Compound; Symmetry; System; Functional; Remark; Result; observed
CrOCl (chromium(III) oxide chloride); Pmmn, No. 59; -; revPBE; it relaxed far from the starting structure; heat of formation -1.51 eV/atom; formation enthalpy -566.47 kJ/mol (298 K)
Ag2ZnSnTe4; I-4; at 300 K; r2SCAN+rVV10; -; "phonon frequency at which cumulative κ_lat reaches 50% of the total 17 cm^-1; phonon frequency at which cumulative κ_lat reaches 90% of the total 61 cm^-1"; -
BaIn2Te4; Cccm; -; r2SCAN+rVV10; -; "crystallographic density Dx 5.51 g/cm³; formation energy with respect to competing phases -56 meV/atom; cohesive energy Ec 3.46 eV/atom"; -
tetragonal FePt(101) with a cubic MgAu(111) overlayer; -; -; r2SCAN+rVV10; -; "work of separation W_sep 2.55 J/m^2; shortest interfacial contact distance 2.64 Å; contact potential difference Φ(MgAu) − Φ(FePt) -0.455 eV"; -